Calculated properties

rubidium silver scandium chloride RbAgScCl6 (space group C2) | r²SCAN+rVV10 | Sc-site Vzz: -1.87 ×10²¹ V/m² | Sc-site field-gradient asymmetry parameter: 0.74 | Sc quadrupolar coupling magnitude: 9.93 MHz | frequency of the uppermost Sc NQR line: 2.00 MHz
Fr3H2I (space group P-3m1) | r²SCAN+rVV10 | H-site Vzz: -0.019 ×10²¹ V/m² | H-site field-gradient asymmetry parameter: 0.00 | H quadrupolar coupling magnitude: 0.0013 MHz | frequency of the uppermost H NQR line: 0.001 MHz | I-site Vzz: 6.48 ×10²¹ V/m² | I-site field-gradient asymmetry parameter: 0.00
Ba8Te4Se3S (space group R-3m) | r²SCAN+rVV10 | Se-site Vzz: -1.45 ×10²¹ V/m² | Se-site field-gradient asymmetry parameter: 0.37 | S-site Vzz: -0.57 ×10²¹ V/m² | S-site field-gradient asymmetry parameter: 0.00 | S quadrupolar coupling magnitude: 0.955 MHz | frequency of the uppermost S NQR line: 0.477 MHz
Sc5MgGa4 intermetallic (space group P4/mmm) | r2SCAN | Mg-site Vzz: 1.20 ×10²¹ V/m² | Mg-site field-gradient asymmetry parameter: 0.00 | Mg quadrupolar coupling magnitude: 5.76 MHz | frequency of the uppermost Mg NQR line: 1.73 MHz
strontium gold antimonide SrAu3Sb (space group Cmcm) | r²SCAN+rVV10 | Sr-site Vzz: -1.57 ×10²¹ V/m² | Sr-site field-gradient asymmetry parameter: 0.06 | Sr quadrupolar coupling magnitude: 11.6 MHz | frequency of the uppermost Sr NQR line: 1.93 MHz | Sb-site Vzz: 4.08 ×10²¹ V/m² | Sb-site field-gradient asymmetry parameter: 0.37
Cr2(PO4)Br (space group P2_1/c) | r²SCAN+U | P-site Vzz: -2.86 ×10²¹ V/m² | P-site field-gradient asymmetry parameter: 0.18 | Br-site Vzz: -12.6 ×10²¹ V/m² | Br-site field-gradient asymmetry parameter: 0.96 | Br quadrupolar coupling magnitude: 94.1 MHz | frequency of the uppermost Br NQR line: 53.8 MHz
KH2SI (space group Pmma) | r²SCAN+rVV10 | K-site Vzz: 1.01 ×10²¹ V/m² | K-site field-gradient asymmetry parameter: 0.55 | K quadrupolar coupling magnitude: 1.48 MHz | frequency of the uppermost K NQR line: 0.776 MHz | H-site Vzz: 1.96 ×10²¹ V/m² | H-site field-gradient asymmetry parameter: 0.15
Sc3NiAg intermetallic (space group Fmmm) | r2SCAN | Ni-site Vzz: -0.55 ×10²¹ V/m² | Ni-site field-gradient asymmetry parameter: 0.00 | Ni quadrupolar coupling magnitude: 2.16 MHz | frequency of the uppermost Ni NQR line: 1.08 MHz | Ag-site Vzz: 3.24 ×10²¹ V/m² | Ag-site field-gradient asymmetry parameter: 0.28
BaPd3Ag9 intermetallic (space group C2/m) | r2SCAN | Ba-site Vzz: -1.90 ×10²¹ V/m² | Ba-site field-gradient asymmetry parameter: 0.75 | Ba quadrupolar coupling magnitude: 10.8 MHz | frequency of the uppermost Ba NQR line: 5.90 MHz
rubidium protactinium titanium oxide RbPaTiO5 (space group C2/c) | r2SCAN | Rb-site Vzz: 6.21 ×10²¹ V/m² | Rb-site field-gradient asymmetry parameter: 0.69 | Rb quadrupolar coupling magnitude: 20.0 MHz | frequency of the uppermost Rb NQR line: 10.8 MHz | Pa-site Vzz: 34.6 ×10²¹ V/m² | Pa-site field-gradient asymmetry parameter: 0.31
Rb2AgBrCl3 (space group Amm2) | r²SCAN+rVV10 | Rb-site Vzz: 0.58 ×10²¹ V/m² | Rb-site field-gradient asymmetry parameter: 0.61 | Rb quadrupolar coupling magnitude: 1.89 MHz | frequency of the uppermost Rb NQR line: 1.00 MHz | Ag-site Vzz: 6.35 ×10²¹ V/m² | Ag-site field-gradient asymmetry parameter: 0.12
Ca2GeAs2 (space group P2_1/c) | r2SCAN | Ge-site Vzz: 12.3 ×10²¹ V/m² | Ge-site field-gradient asymmetry parameter: 0.60 | Ge quadrupolar coupling magnitude: 58.4 MHz | frequency of the uppermost Ge NQR line: 9.44 MHz
potassium neptunium vanadium chloride KNpVCl6 (space group P-31c) | r²SCAN+U | K-site Vzz: -0.58 ×10²¹ V/m² | K-site field-gradient asymmetry parameter: 0.00 | K quadrupolar coupling magnitude: 0.847 MHz | frequency of the uppermost K NQR line: 0.423 MHz | V-site Vzz: -0.39 ×10²¹ V/m² | V-site field-gradient asymmetry parameter: 0.00
strontium ruthenium oxide Sr2Ru3O8 (space group C2/m) | r2SCAN | Sr-site Vzz: -5.44 ×10²¹ V/m² | Sr-site field-gradient asymmetry parameter: 0.50 | Sr quadrupolar coupling magnitude: 40.1 MHz | frequency of the uppermost Sr NQR line: 6.55 MHz
Sc3Pt3Zn intermetallic (space group Cmcm) | r2SCAN | Zn-site Vzz: 11.5 ×10²¹ V/m² | Zn-site field-gradient asymmetry parameter: 0.47 | Zn quadrupolar coupling magnitude: 34.0 MHz | frequency of the uppermost Zn NQR line: 9.81 MHz
bismuth palladium oxide BiPd3O6 (space group Cmmm) | r2SCAN | Bi-site Vzz: 8.12 ×10²¹ V/m² | Bi-site field-gradient asymmetry parameter: 0.39 | Bi quadrupolar coupling magnitude: 82.9 MHz | frequency of the uppermost Bi NQR line: 13.6 MHz
YZnAl intermetallic (space group P-6m2) | r2SCAN | Y-site Vzz: -3.99 ×10²¹ V/m² | Y-site field-gradient asymmetry parameter: 0.00 | Zn-site Vzz: 6.31 ×10²¹ V/m² | Zn-site field-gradient asymmetry parameter: 0.00 | Zn quadrupolar coupling magnitude: 18.6 MHz | frequency of the uppermost Zn NQR line: 5.58 MHz
lanthanum magnesium hafnium oxide La8MgHf4O20 (space group Pm) | r2SCAN | Mg-site Vzz: -1.83 ×10²¹ V/m² | Mg-site field-gradient asymmetry parameter: 0.75 | Mg quadrupolar coupling magnitude: 8.80 MHz | frequency of the uppermost Mg NQR line: 2.42 MHz
Y3O3S (space group R-3) | r2SCAN | Y-site Vzz: 3.28 ×10²¹ V/m² | Y-site field-gradient asymmetry parameter: 0.49 | O-site Vzz: -1.34 ×10²¹ V/m² | O-site field-gradient asymmetry parameter: 0.49 | O quadrupolar coupling magnitude: 0.828 MHz | frequency of the uppermost O NQR line: 0.238 MHz
AgSn2GeSe4 (space group P2/m) | r2SCAN | Ag-site Vzz: 0.76 ×10²¹ V/m² | Ag-site field-gradient asymmetry parameter: 0.24 | Ge-site Vzz: -0.70 ×10²¹ V/m² | Ge-site field-gradient asymmetry parameter: 0.11 | Ge quadrupolar coupling magnitude: 3.34 MHz | frequency of the uppermost Ge NQR line: 0.556 MHz
La3Zn3Ge2SbO14 (space group P321) | r2SCAN | La-site Vzz: -14.0 ×10²¹ V/m² | La-site field-gradient asymmetry parameter: 0.40 | La quadrupolar coupling magnitude: 69.9 MHz | frequency of the uppermost La NQR line: 14.7 MHz | Zn-site Vzz: -6.97 ×10²¹ V/m² | Zn-site field-gradient asymmetry parameter: 0.23
potassium calcium tungsten oxide K3Ca2WO6 (space group C2/m) | r²SCAN+U | Ca-site Vzz: 3.55 ×10²¹ V/m² | Ca-site field-gradient asymmetry parameter: 0.21 | Ca quadrupolar coupling magnitude: 3.50 MHz | frequency of the uppermost Ca NQR line: 0.747 MHz | W-site Vzz: 6.15 ×10²¹ V/m² | W-site field-gradient asymmetry parameter: 0.34
LaCrGe3 (space group P63/mmc) | r2SCAN | La-site Vzz: 3.24 ×10²¹ V/m² | La-site field-gradient asymmetry parameter: 0.00 | La quadrupolar coupling magnitude: 16.1 MHz | frequency of the uppermost La NQR line: 3.45 MHz | Cr-site Vzz: -1.30 ×10²¹ V/m² | Cr-site field-gradient asymmetry parameter: 0.00
thallium manganese molybdenum fluoride TlMnMoF6 (space group P-31c) | r²SCAN+U | Mo-site Vzz: 2.37 ×10²¹ V/m² | Mo-site field-gradient asymmetry parameter: 0.00 | Mo quadrupolar coupling magnitude: 1.26 MHz | frequency of the uppermost Mo NQR line: 0.379 MHz | F-site Vzz: 6.32 ×10²¹ V/m² | F-site field-gradient asymmetry parameter: 0.88
SrZn3 intermetallic (space group Pmmn) | r2SCAN | Sr-site Vzz: -2.16 ×10²¹ V/m² | Sr-site field-gradient asymmetry parameter: 0.99 | Sr quadrupolar coupling magnitude: 15.9 MHz | frequency of the uppermost Sr NQR line: 2.43 MHz
Ba2Au4ZnSn3 intermetallic (space group P-4m2) | r2SCAN | Ba-site Vzz: -1.83 ×10²¹ V/m² | Ba-site field-gradient asymmetry parameter: 0.15 | Ba quadrupolar coupling magnitude: 10.4 MHz | frequency of the uppermost Ba NQR line: 5.23 MHz | Zn-site Vzz: 4.21 ×10²¹ V/m² | Zn-site field-gradient asymmetry parameter: 0.00
CdI2-type silicon disulfide | r²SCAN+rVV10 | Si-site Vzz: -0.095 ×10²¹ V/m² | Si-site field-gradient asymmetry parameter: 0.00 | S-site Vzz: -6.22 ×10²¹ V/m² | S-site field-gradient asymmetry parameter: 0.00 | S quadrupolar coupling magnitude: 10.4 MHz | frequency of the uppermost S NQR line: 5.22 MHz
cesium lithium aluminum hydride Cs2LiAlH6 (space group P-3m1) | r2SCAN | Cs-site Vzz: 4.13 ×10²¹ V/m² | Cs-site field-gradient asymmetry parameter: 0.00 | Cs quadrupolar coupling magnitude: 0.343 MHz | frequency of the uppermost Cs NQR line: 0.073 MHz | Li-site Vzz: 0.00 ×10²¹ V/m² | Al-site Vzz: -0.72 ×10²¹ V/m²
VRh4Zn2Ga intermetallic (space group P4/mmm) | r2SCAN | Ga-site Vzz: -0.47 ×10²¹ V/m² | Ga-site field-gradient asymmetry parameter: 0.00 | Ga quadrupolar coupling magnitude: 1.96 MHz | frequency of the uppermost Ga NQR line: 0.978 MHz
platinum rhodium telluride PtRh2Te2 (space group Ibam) | r2SCAN | Rh-site Vzz: 5.29 ×10²¹ V/m² | Rh-site field-gradient asymmetry parameter: 0.29 | Te-site Vzz: -17.6 ×10²¹ V/m² | Te-site field-gradient asymmetry parameter: 0.31
CaZnGe (space group P63/mmc) | r2SCAN | Ca-site Vzz: -0.02 ×10²¹ V/m² | Zn-site Vzz: 11.1 ×10²¹ V/m² | Zn-site field-gradient asymmetry parameter: 0.00 | Zn quadrupolar coupling magnitude: 32.7 MHz | frequency of the uppermost Zn NQR line: 9.82 MHz | Ge-site Vzz: -0.95 ×10²¹ V/m²
francium lanthanum silver sulfide FrLa2AgS4 (space group Cmcm) | r²SCAN+rVV10 | Fr-site Vzz: -7.69 ×10²¹ V/m² | Fr-site field-gradient asymmetry parameter: 0.73 | Ag-site Vzz: -4.32 ×10²¹ V/m² | Ag-site field-gradient asymmetry parameter: 0.18 | La-site Vzz: 3.84 ×10²¹ V/m² | La-site field-gradient asymmetry parameter: 0.12